First-principles data

Task: estimate the MS1 result for Hf2Ge (I4/mcm).
Answer: density of states within about 0.4 eV of the Fermi level 0.413 states/eV per atom

Q: What does r²SCAN give for GdPd2Ge (Pnma)?
A: The resistivity times mean free path along worst axis is 48.9 ×10⁻¹⁶ Ω m² and the spin polarisation of current is 4 %.

Task: estimate the r²SCAN result for Zr4Co7Ga6 (Im-3m).
Answer: largest spin moment within a sphere 1.49 μB

Task: estimate the r²SCAN with HSE06 band edges result for O vacancy in LiGeBO4 (I-4) (in the growth that favours it most) (remark: further charges may be stable).
Answer: formation energy with Fermi level in mid gap 1.65 eV

Task: estimate the vdW-DF3-opt1 result for chalcopyrite Ga0.5Al0.5P.
Answer: energy of formation -0.53 eV per atom

Q: What does r²SCAN give for BaMgAu2 (R-3m)?
A: The resistivity times mean free path along worst axis is 23.7 ×10⁻¹⁶ Ω m².

Q: What does r²SCAN give for RhPdGa2 (C2/m)?
A: The elastic constant (C11) is 255 GPa, the elastic constant (C12) is 137 GPa, the elastic constant (C13) is 125 GPa, the elastic constant (C22) is 225 GPa, the elastic constant (C23) is 160 GPa and the elastic constant (C33) is 272 GPa.

Q: What does r²SCAN+SOC give for Zn substituting for Ag (6-fold site) in AgTeO3 (P21/m) (1/8 substitution) (remark: doubtful: it includes the strain energy of another functional's geometry)?
A: The substitution energy is -0.70 eV.